Simulation summary

- Ba2Ag2TeSF2 in #99: r²SCAN+SOC intrinsic Seebeck coefficient at 900 K -378 uV/K
- CuGaTeS in #9: HSE06+SOC intrinsic Seebeck coefficient at 900 K -548 uV/K
- SrCa3Si2 in #26: HSE06+SOC intrinsic Seebeck coefficient at 600 K -290 uV/K, intrinsic Seebeck coefficient at 900 K -253 uV/K
- LiBa2Si3 in #70: r²SCAN+SOC (remark: The undoped crystal's own electrons and holes change the coefficient by 10 μV/K or more up to 10¹⁹ per cm³ at 300 K, up to 10²⁰ at 600 K and up to 10²¹ at 900 K, and the second set's often at heavier doping and lower temperature too. Those values, of which some even have their sign reversed, hang on the gap, and on giving electrons and holes the same relaxation time. r2SCAN usually makes a gap too narrow. HSE06 gives these bands a gap of 0.34 eV) Seebeck coefficient along a at zero doping and T = 300 K -368 uV/K, Seebeck coefficient along a at zero doping and T = 600 K -194 uV/K, Seebeck coefficient along a at zero doping and T = 900 K -149 uV/K, intrinsic Sbb(300 K) -271 uV/K, intrinsic Sbb(600 K) -131 uV/K, intrinsic Sbb(900 K) -81 uV/K
- HgCdS2 in #160: HSE06+SOC Seebeck coefficient along a at zero doping and T = 600 K -631 uV/K, Seebeck coefficient along a at zero doping and T = 900 K -399 uV/K, thermoelectric power of the undoped crystal parallel to the c axis at 600 K -734 uV/K, thermoelectric power of the undoped crystal parallel to the c axis at 900 K -463 uV/K
- Y3NTe3 in #14: HSE06+SOC intrinsic Seebeck coefficient at 900 K 421 uV/K
- AgGaSeS in #24: r²SCAN+SOC (remark: The undoped crystal's own electrons and holes change the coefficient by 10 μV/K or more up to 10¹⁸ per cm³ at 900 K, and the second set's often at heavier doping and lower temperature too. Those values hang on the gap, and on giving electrons and holes the same relaxation time. r2SCAN usually makes a gap too narrow. HSE06 gives these bands a gap of 1.83 eV) intrinsic Seebeck coefficient at 900 K -561 uV/K
- AlSiTe3 in #162: r²SCAN+SOC (remark: The undoped crystal's own electrons and holes change the coefficient by 10 μV/K or more up to 10¹⁸ per cm³ at 900 K, and the second set's often at heavier doping and lower temperature too. Those values hang on the gap, and on giving electrons and holes the same relaxation time. r2SCAN usually makes a gap too narrow. HSE06 gives these bands a gap of 1.47 eV) Seebeck coefficient along a at zero doping and T = 600 K -164 uV/K, Seebeck coefficient along a at zero doping and T = 900 K -309 uV/K, thermoelectric power of the undoped crystal parallel to the c axis at 600 K -640 uV/K, thermoelectric power of the undoped crystal parallel to the c axis at 900 K -304 uV/K
- Hf2Pt2AlSb in #122: r²SCAN+SOC (remark: The undoped crystal's own electrons and holes change the coefficient by 10 μV/K or more up to 10¹⁸ per cm³ at 900 K, and the second set's often at heavier doping and lower temperature too. Those values hang on the gap, and on giving electrons and holes the same relaxation time. HSE06 gives these bands a gap of 1.24 eV) intrinsic Seebeck coefficient at 600 K -165 uV/K, intrinsic Seebeck coefficient at 900 K -169 uV/K
- PbSe3 in P21/m: HSE06+SOC Seebeck coefficient along the most conductive principal axis at 300 K without doping 594 uV/K, Seebeck coefficient along the most conductive principal axis at 600 K without doping 456 uV/K, Seebeck coefficient along the most conductive principal axis at 900 K without doping 382 uV/K, S (undoped, second-best conducting axis, 300 K) -418 uV/K, S (undoped, second-best conducting axis, 600 K) -268 uV/K, S (undoped, second-best conducting axis, 900 K) -215 uV/K
- hexagonal SrNiO3 in P63/mmc: r²SCAN+U+SOC Seebeck coefficient along a at zero doping and T = 900 K 151 uV/K, thermoelectric power of the undoped crystal parallel to the c axis at 900 K -464 uV/K
- PtSnS4 in #12: r²SCAN+SOC intrinsic Seebeck coefficient at 900 K -29 uV/K
- Ga8SbAs7 in #216: r²SCAN+SOC (remark: The undoped crystal's own electrons and holes change the coefficient by 10 μV/K or more up to 10¹⁸ per cm³ at 600 K and up to 10¹⁹ at 900 K, and the second set's often at heavier doping and lower temperature too. Those values, of which some even have their sign reversed, hang on the gap, and on giving electrons and holes the same relaxation time. r2SCAN usually makes a gap too narrow. HSE06 gives these bands a gap of 0.83 eV) intrinsic Seebeck coefficient at 300 K -522 uV/K, intrinsic Seebeck coefficient at 600 K -253 uV/K, intrinsic Seebeck coefficient at 900 K -167 uV/K
- KAgSe in #129: HSE06+SOC intrinsic Seebeck coefficient at 900 K -492 uV/K
- LaZnPO in #129: r²SCAN+SOC (remark: The undoped crystal's own electrons and holes change the coefficient by 10 μV/K or more up to 10¹⁸ per cm³ at 900 K, and the second set's often at heavier doping and lower temperature too. Those values hang on the gap, and on giving electrons and holes the same relaxation time. r2SCAN usually makes a gap too narrow. HSE06 gives these bands a gap of 1.40 eV) intrinsic Seebeck coefficient at 600 K -298 uV/K, intrinsic Seebeck coefficient at 900 K -200 uV/K
- LaCuSn in #194: HSE06+SOC Seebeck coefficient along a at zero doping and T = 300 K -14 uV/K, Seebeck coefficient along a at zero doping and T = 600 K -24 uV/K, Seebeck coefficient along a at zero doping and T = 900 K -28 uV/K, thermoelectric power of the undoped crystal parallel to the c axis at 300 K 9 uV/K, thermoelectric power of the undoped crystal parallel to the c axis at 600 K 13 uV/K, thermoelectric power of the undoped crystal parallel to the c axis at 900 K 5 uV/K